PET-OMAD-S (machine-learned potential) run on Hg₂SSe (P3m1, no. 156) finished: volume of the conventional unit cell = 108.1 Å³, number of formula units Z = 1, volume per atom = 27.03 Å³
r²SCAN run on pyrochlore Sm₂Ti₂O₇ finished: cell volume V (88 atoms) = 1071 Å³
PET-OMat-S+D3(BJ) (machine-learned potential) run on Al₃B₃As₄P₂ (Amm2, no. 38) finished: unit cell volume = 477.7 Å³, number of formula units Z = 2
PBE run on Sr₃CdFe₂O₆ (C2/m, no. 12) finished: volume of the unit cell (24 atoms) = 348.9 Å³, volume per atom = 14.54 Å³
PET-OMat-S (machine-learned potential) run on Ru₂Ni₂GeSi (P6̄m2, no. 187) finished: volume of the conventional unit cell = 75.30 Å³, number of atoms in the cell = 6
r²SCAN run on TiNbMo3 (R3m) finished: unit cell volume (hexagonal axes, Z = 3) = 241.5 Å³
OFR2 run on LaPdZnGe₂ (I4̄m2, no. 119) finished: unit-cell volume (10 atoms) = 188.9 Å³
SevenNet-0 (machine-learned potential) run on bixbyite Y₂O₃ finished: cell volume V = 1226 Å³, number of formula units Z = 16, volume per atom = 15.33 Å³
PBE run on Lu₃Se₂SI₃ (Pmmn, no. 59) finished: volume of the unit cell (18 atoms) = 700.2 Å³
PBEsol run on Rh₃Si (P4/mmm, no. 123) finished: cell volume V = 52.49 Å³, number of formula units Z = 1, volume per atom = 13.12 Å³
PBE run on FeCoNi (P3m1, no. 156) finished: conventional cell volume (3 atoms) = 33.79 Å³
r²SCAN run on Li₂Cr₂O₇ (P3̄1m, no. 162) finished: unit cell volume = 149.5 Å³, number of formula units Z = 1
HSE06 run on Cu₂HgSiSTe₂Se (Cm, no. 8) finished: conventional cell volume = 397.3 Å³, number of formula units Z = 2
PBE+U run on V₄Bi₂O₉ (Pbam, no. 55) finished: volume of the unit cell (Z = 2) = 435.9 Å³, volume per atom = 14.53 Å³
MACE-MPA-0 (machine-learned potential) run on Sr₄Hf₃TiO₁₁ (Pm, no. 6) finished: cell volume = 274.5 Å³, number of atoms in the cell = 19
r2SCAN+rVV10 run on Bi₂ZrSnS₆ (P2₁/m, no. 11) finished: unit cell volume (20 atoms) = 474.0 Å³
r²SCAN run on alpha-GaO(OH) finished: unit cell volume (16 atoms) = 131.2 Å³
rigid-ion Morse (force field) run on CaZnO₂ (P3m1, no. 156) finished: unit cell volume = 59.89 Å³, number of formula units Z = 1, volume per atom = 14.97 Å³
r²SCAN run on Cr₃C (Pnma, no. 62) finished: cell volume (Z = 4) = 152.9 Å³
PBE run on Zr₂TaC₂N (P3̄m1, no. 164) finished: unit cell volume = 72.76 Å³, number of formula units Z = 1
optPBE-vdW run on Cu₂Sn₂AsBiSb₂ (C2, no. 5) finished: unit cell volume (16 atoms) = 471.7 Å³
WC run on BaSr₂As₂ (P3̄m1, no. 164) finished: cell volume (Z = 1) = 176.5 Å³
r2SCAN+rVV10 run on Au(NO₂)(NO₃)₄ (P2₁/c, no. 14) finished: unit cell volume = 486.4 Å³, number of atoms in the cell = 40
r²SCAN run on chalcopyrite ZnSnN₂ (I4̄2d, no. 122) finished: unit-cell volume = 215.6 Å³, number of atoms in the cell = 16, volume per atom = 13.48 Å³
LDA run on AlGaPSb (Cc) finished: unit cell volume = 377.2 Å³, number of atoms in the cell = 16
PBEsol run on Ca₃Pb (Pm3̄m, no. 221) finished: unit cell volume = 124.4 Å³, number of formula units Z = 1
LDA run on Ga₄P₂AsSb (Cm, no. 8) finished: conventional cell volume = 358.7 Å³, number of atoms in the cell = 16
r²SCAN run on Y₂MgS₄ (Pnma, no. 62) finished: unit cell volume (Z = 4) = 691.9 Å³, volume per atom = 24.71 Å³
PET-OMAD-S (machine-learned potential) run on Al₂Ga₂P₂BiSb (Pmm2, no. 25) finished: unit cell volume = 198.4 Å³, number of formula units Z = 1
PBE run on LaIrPtBeSi (P4/nmm) finished: volume of the conventional unit cell = 172.2 Å³, number of atoms in the cell = 10
r²SCAN run on MgMnV(BO₃)₂ (P2/m, no. 10) finished: volume of the unit cell (Z = 2) = 216.7 Å³
r2SCAN+U run on Ni2Si3O6(CO3)2 (C2/m) finished: conventional cell volume (38 atoms) = 364.8 Å³, volume per atom = 9.600 Å³